Computed values

## tetragonal Sr₁₁As₆O₂ [P4̄m2, No. 115]
DFT (r2SCAN) results
unit cell volume (Z = 1): 559.5 Å³

## tetragonal potassium monoxide [P4₂/mnm, No. 136]
MACE-MPA-0 (machine-learned potential) results
unit cell volume: 161.9 Å³
number of formula units Z: 2

## hexagonal SnSSe [P6₃mc, No. 186]
PBE+D3(BJ) results
unit cell volume (6 atoms): 143.5 Å³

## monoclinic Cd₂MgHg₂ZnS₆ [Cm, No. 8]
DFT (r2SCAN) results
unit cell volume: 577.7 Å³
number of formula units Z: 2